Simulation summary

* Rh2CuZn3 in Cmmm: hybrid DFT (HSE06) unit cell volume (Z = 2) 159.7 Å³
* LaAl2Ge2 in P-3m1: PET-OMAD-S (machine-learned potential) unit cell volume (Z = 1) 109.7 Å³
* In₂HfO₅ in Pnma, #62: PBE0 unit cell volume (Z = 4) 408.6 Å³, volume per atom 12.77 Å³
* Pd₅Au₄Sn in P4/m, #83: DFT (r2SCAN) unit cell volume 164.4 Å³, number of formula units Z 1